Formula  Symmetry  Functional  Result  measured
monoclinic Ag$_{11}$In$_9$  No. 10  DFT-r2SCAN  E_above_hull 8 meV/atom; atomisation energy per atom 2.71 eV per atom; density of states at the Fermi level 0.26 per eV per atom; bare Sommerfeld coefficient 12.2 mJ/(mol K²); mass per unit volume 8.89 g/cm3  -
monoclinic LaAg$_2$TeO$_6$  No. 14  DFT-r2SCAN  E_above_hull 72 meV/atom; atomisation energy per atom 4.34 eV per atom; density of states at the Fermi level 0.21 per eV per atom; bare Sommerfeld coefficient 5.0 mJ/(mol K²); mass per unit volume 7.02 g/cm3; formation energy with SOC -1.431 eV per atom  -
orthorhombic Zr$_2$Mn$_2$Sn  No. 65  DFT-r2SCAN  E_above_hull 179 meV/atom; atomisation energy per atom 4.41 eV per atom; density of states at the Fermi level 0.74 per eV per atom; bare Sommerfeld coefficient 8.70 mJ/(mol K²); mass per unit volume 7.03 g/cm3; formation energy with SOC -0.193 eV per atom  -
tetragonal La$_2$SnSe  No. 141  r2SCAN+rVV10  E_above_hull 11 meV/atom; atomisation energy per atom 5.26 eV per atom; density of states at the Fermi level 0.22 per eV per atom; bare Sommerfeld coefficient 2.08 mJ/(mol K²); mass per unit volume 6.18 g/cm3; formation energy with SOC -1.612 eV per atom  -
orthorhombic Sr$_2$NiPdGa$_4$  No. 38  DFT-r2SCAN  E_above_hull 35 meV/atom; atomisation energy per atom 3.54 eV per atom; density of states at the Fermi level 0.41 per eV per atom; bare Sommerfeld coefficient 7.68 mJ/(mol K²); mass per unit volume 6.13 g/cm3  -
hexagonal Ti$_5$P$_3$O  No. 193  DFT-r2SCAN  E_above_hull 6 meV/atom; atomisation energy per atom 5.67 eV per atom; density of states at the Fermi level 0.41 per eV per atom; bare Sommerfeld coefficient 8.73 mJ/(mol K²); mass per unit volume 5.00 g/cm3  -
tetragonal Zr$_2$Pd$_3$Ag  No. 99  DFT-r2SCAN  E_above_hull 0.0 meV/atom; atomisation energy per atom 5.07 eV per atom; density of states at the Fermi level 0.31 per eV per atom; bare Sommerfeld coefficient 4.32 mJ/(mol K²); mass per unit volume 9.60 g/cm3  -
TaPdGa  I4mm  DFT-r2SCAN  E_above_hull 74 meV/atom; atomisation energy per atom 5.38 eV per atom; density of states at the Fermi level 0.37 per eV per atom; bare Sommerfeld coefficient 2.64 mJ/(mol K²); mass per unit volume 12.8 g/cm3; formation energy with SOC -0.408 eV per atom  -
orthorhombic MoRh$_5$  No. 65  DFT-r2SCAN  E_above_hull 8 meV/atom; atomisation energy per atom 5.65 eV per atom; density of states at the Fermi level 0.76 per eV per atom; bare Sommerfeld coefficient 10.80 mJ/(mol K²); mass per unit volume 12.1 g/cm3  -
tetragonal ZrRh$_2$Au  No. 123  DFT-r2SCAN  E_above_hull 0.0 meV/atom; atomisation energy per atom 5.72 eV per atom; density of states at the Fermi level 0.72 per eV per atom; bare Sommerfeld coefficient 6.76 mJ/(mol K²); mass per unit volume 12.83 g/cm3; formation energy with SOC -0.741 eV per atom  -
LaAg  Pnma  DFT-r2SCAN  E_above_hull 0.0 meV/atom; atomisation energy per atom 3.67 eV per atom; density of states at the Fermi level 0.62 per eV per atom; bare Sommerfeld coefficient 2.92 mJ/(mol K²); mass per unit volume 7.15 g/cm3  LaAg (Pm-3m): Sommerfeld coefficient 9.9 mJ/(mol K²)
orthorhombic Ca$_3$Pd$_2$Sb$_3$  No. 63  DFT-r2SCAN  E_above_hull 15 meV/atom; atomisation energy per atom 3.78 eV per atom; density of states at the Fermi level 0.26 per eV per atom; bare Sommerfeld coefficient 4.88 mJ/(mol K²); mass per unit volume 5.91 g/cm3; formation energy with SOC -1.017 eV per atom  -
orthorhombic Ag$_3$Zn$_{13}$  No. 38  DFT-r2SCAN  E_above_hull 48 meV/atom; atomisation energy per atom 1.72 eV per atom; density of states at the Fermi level 0.30 per eV per atom; bare Sommerfeld coefficient 11.4 mJ/(mol K²); mass per unit volume 8.26 g/cm3  -
hexagonal NbFeGa  No. 189  DFT-r2SCAN  E_above_hull 142 meV/atom; atomisation energy per atom 4.81 eV per atom; density of states at the Fermi level 0.40 per eV per atom; bare Sommerfeld coefficient 2.82 mJ/(mol K²); mass per unit volume 8.34 g/cm3  -
tetragonal LaRhAsF  No. 129  DFT-r2SCAN  E_above_hull 52 meV/atom; atomisation energy per atom 5.52 eV per atom; density of states at the Fermi level 0.29 per eV per atom; bare Sommerfeld coefficient 2.68 mJ/(mol K²); mass per unit volume 7.84 g/cm3  -
hexagonal SrPd$_3$AgIn  No. 187  DFT-r2SCAN  E_above_hull 32 meV/atom; atomisation energy per atom 3.76 eV per atom; density of states at the Fermi level 0.33 per eV per atom; bare Sommerfeld coefficient 4.68 mJ/(mol K²); mass per unit volume 8.52 g/cm3  -
orthorhombic MnCr$_2$Te$_4$  No. 43  DFT-r2SCAN  E_above_hull 78 meV/atom; atomisation energy per atom 3.19 eV per atom; density of states at the Fermi level 0.37 per eV per atom; bare Sommerfeld coefficient 6.09 mJ/(mol K²); mass per unit volume 6.22 g/cm3; formation energy with SOC -0.429 eV per atom  -
orthorhombic Ti$_3$Sn  No. 59  DFT-r2SCAN  E_above_hull 24 meV/atom; density of states at the Fermi level 0.55 per eV per atom; bare Sommerfeld coefficient 5.16 mJ/(mol K²); mass per unit volume 6.02 g/cm3; formation energy with SOC -0.319 eV per atom  Ti3Sn (P63/mmc): density 6 g/cm³
tetragonal Ti$_5$Ni$_3$  No. 140  DFT-r2SCAN  E_above_hull 50 meV/atom; atomisation energy per atom 4.93 eV per atom; density of states at the Fermi level 1.27 per eV per atom; bare Sommerfeld coefficient 24.00 mJ/(mol K²); mass per unit volume 6.02 g/cm3  -
orthorhombic CrNi$_2$Ir$_2$  No. 71  DFT-r2SCAN  E_above_hull 91 meV/atom; atomisation energy per atom 5.47 eV per atom; density of states at the Fermi level 1.18 per eV per atom; bare Sommerfeld coefficient 13.85 mJ/(mol K²); mass per unit volume 14.74 g/cm3; formation energy with SOC -0.067 eV per atom  -
orthorhombic Y$_7$CoS$_5$  No. 63  DFT-r2SCAN  E_above_hull 5 meV/atom; atomisation energy per atom 5.48 eV per atom; density of states at the Fermi level 0.40 per eV per atom; bare Sommerfeld coefficient 12.2 mJ/(mol K²); mass per unit volume 4.79 g/cm3  -
hexagonal Ba$_7$Cu$_3$  No. 186  DFT-r2SCAN  E_above_hull 75 meV/atom; atomisation energy per atom 2.54 eV per atom; density of states at the Fermi level 0.89 per eV per atom; bare Sommerfeld coefficient 20.9 mJ/(mol K²); mass per unit volume 4.31 g/cm3  -
cubic Sc$_4$NiCu  No. 216  DFT-r2SCAN  E_above_hull 12 meV/atom; atomisation energy per atom 4.37 eV per atom; density of states at the Fermi level 0.94 per eV per atom; bare Sommerfeld coefficient 13.32 mJ/(mol K²); mass per unit volume 4.41 g/cm3  -
rhombohedral Zn$_6$GaAl$_{12}$  No. 148  DFT-r2SCAN  E_above_hull 49 meV/atom; atomisation energy per atom 2.83 eV per atom; density of states at the Fermi level 0.33 per eV per atom; bare Sommerfeld coefficient 14.8 mJ/(mol K²); mass per unit volume 4.39 g/cm3  -